Computed values

B in place of Si at the interface of ZrSi(001) on Si(111), 1.95×10¹⁴ per cm² / HSE06 (remark: a nearly equal site gives another shift; the contact is strongly strained; the reference site may not be converged; a lone dopant may differ; an idealized interface; the same calculation in r2SCAN failed its lab check) / segregation energy from bulk Si -0.86 eV / interface segregation energy with respect to a bulk-like site in ZrSi -0.58 eV / partition energy ΔE_part (ZrSi − Si) -0.28 eV
Pt/β-Ga2O3 junction, Pt(110) on β-Ga2O3(100), with N_O at the interface, 1.89·10¹⁴ at./cm² / r2SCAN (remark: a nearly equal site gives another shift; an idealized interface; this method failed its lab check on Si and Ge) / segregation energy from bulk β-Ga2O3 -1.64 eV / ΔΦBn (doped − undoped) 0.31 eV
Si0.5Ge0.5/Ge(001) heterojunction with an interfacial Ge or Si atom replaced by Tl, 1.55·10¹⁴ at./cm² / HSE06 (remark: the alloy is an ordered stand-in) / segregation energy from bulk Ge 0.01 eV / interface segregation energy with respect to a bulk-like site in Si0.5Ge0.5 -0.21 eV / partition energy ΔE_part (Si0.5Ge0.5 − Ge) 0.22 eV
interfacial As occupying the Si site in the C54-TiSi2(311)/Si(111) contact, 1.3·10¹⁴ at./cm² / r2SCAN (remark: the contact is strongly strained; an idealized interface; this method failed its lab check) / segregation energy from bulk Si -0.80 eV / segregation energy E_seg referenced to C54-TiSi2 bulk (negative = favors interface) -0.19 eV / dopant transfer energy from bulk Si to bulk C54-TiSi2 -0.60 eV
O in place of C at the interface of TiC(111) on 4H-SiC(0001), 0.76×10¹⁴ per cm² / r2SCAN (remark: an idealized interface; this method failed its lab check on Si and Ge) / segregation energy from bulk 4H-SiC -4.58 eV / interface segregation energy with respect to a bulk-like site in TiC 0.62 eV / ΔΦBn (doped − undoped) 0.00 eV
substitutional Hf at the SiO2/Si(001) interface, Si site, graded interface model, 0.42·10¹⁴ at./cm² / r2SCAN (remark: a nearly equal site gives another shift; an idealized interface; this method failed its lab check) / segregation energy from bulk Si -3.72 eV / upward shift of the SiO2 band edges relative to silicon caused by the dopant 0.12 eV
Al in place of Ge or Si at the interface of SiO2 on Si0.75Ge0.25(001), 1.66×10¹⁴ per cm² / r2SCAN (remark: an idealized interface; this method failed its lab check) / interface segregation energy with respect to a bulk-like site in Si0.75Ge0.25 -0.92 eV
hydrogen at an interfacial interstitial position in the NiSi0.5Ge0.5(10-1)/Si0.5Ge0.5(111) contact, 0.94·10¹⁴ at./cm² / r2SCAN (remark: an idealized interface; this method failed its lab check) / interface segregation energy with respect to a bulk-like site in Si0.5Ge0.5 -1.57 eV / interface segregation energy with respect to a bulk-like site in NiSi0.5Ge0.5 -0.73 eV
Ge substituting for Al or In at the In0.5Al0.5As/InP(001) interface, 1.43·10¹⁴ at./cm² / r2SCAN / interface segregation energy with respect to a bulk-like site in InP -0.10 eV / interface segregation energy with respect to a bulk-like site in In0.5Al0.5As 0.00 eV / site-energy difference ΔE (In0.5Al0.5As interior − InP interior) -0.10 eV
P in place of Si at the interface of SiO2 on Si(111), graded model, 0.65×10¹⁴ per cm² / r2SCAN (remark: a nearly equal site gives another shift; an idealized interface; this method failed its lab check) / segregation energy from bulk Si -0.08 eV
substitutional Ga on the Si site at the ZrSi2(010)/Si(001) interface, 0.42·10¹⁴ at./cm² / r2SCAN (remark: the contact is strongly strained; the reference site may not be converged; an idealized interface; this method failed its lab check) / segregation energy from bulk Si -0.69 eV / interface segregation energy with respect to a bulk-like site in ZrSi2 0.13 eV
Sb_Si at the TiN(001)/Si(001) interface, 1.35·10¹⁴ at./cm² / r2SCAN (remark: a nearly equal site gives another shift; the reference site may not be converged; a lone dopant may differ; an idealized interface; this method failed its lab check) / segregation energy from bulk Si -1.27 eV